Computed values

Calculations on D022 vanadium trialuminide with r²SCAN yield an rms vibrational amplitude of vanadium along a single axis at T = 0 K of 0.037 angstrom and an rms vibrational amplitude of aluminum along a single axis at T = 0 K of 0.048 angstrom.
With r²SCAN, we obtain for K₂ZnF₄ (potassium tetrafluorozincate) (I4/mmm) an rms vibrational amplitude of potassium along a single axis at T = 0 K of 0.060 angstrom, an rms vibrational amplitude of zinc along a single axis at T = 0 K of 0.041 angstrom and an rms vibrational amplitude of fluorine along a single axis at T = 0 K of 0.070 angstrom.
With r²SCAN, we obtain for YMgO₄B (Pnma) an rms vibrational amplitude of yttrium along a single axis at T = 0 K of 0.035 angstrom, an rms vibrational amplitude of magnesium along a single axis at T = 0 K of 0.058 angstrom, an rms vibrational amplitude of boron along a single axis at T = 0 K of 0.053 angstrom and an rms vibrational amplitude of oxygen along a single axis at T = 0 K of 0.058 angstrom.
Calculations on perovskite calcium manganite (Pnma) with r²SCAN+U yield an rms vibrational amplitude of calcium along a single axis at T = 0 K of 0.046 angstrom, an rms vibrational amplitude of manganese along a single axis at T = 0 K of 0.034 angstrom and an rms vibrational amplitude of oxygen along a single axis at T = 0 K of 0.055 angstrom.